Calculated properties

r²SCAN gives BiTlBa2 (space group Amm2, no. 38) a magnetic moment of 0.00 μB/atom.
LDA gives Ti2CSi(100) surface (space group Imm2, no. 44) (5.9 Å slab) a density of states within about 0.2 eV of the Fermi level of 0.956 states/eV per atom.
r2SCAN, of the electrons alone, at long wavelengths predicts that NbCuN2 (space group R-3m, no. 166) has a refractive index of 4.070 and a birefringence of 0.511.
r²SCAN predicts that Mg2BaLi2Si2 (space group R-3m, no. 166) has a density of 2.70 g/cm³, an energy above competing phases of -6 meV/atom, a cohesive energy of 2.93 eV/atom and a states at Fermi level of 0.06 per eV per atom.